First-principles data

pyrite-type GeN2 (space group Pa-3), (210) surface, ending in half a plane of N over half a plane of Ge, half a plane of N and N, from the bulk band edges by DFT-r2SCAN → surface electron affinity χ 2.9 eV
PtP2S6 (space group C2), (001) slab, terminated by 3 S over P, from the bulk band edges by r²SCAN+rVV10 → surface ionization energy 6.4 eV
MgZn3Ga2 (space group Immm), (121) surface, ending in Zn over Zn and 2 Ga by DFT-r2SCAN → outward relaxation of surface Zn atoms relative to the slab center -0.70 Å
BiCu3O2(SeO3)2Cl francisite by r²SCAN+rVV10 → K0 66 GPa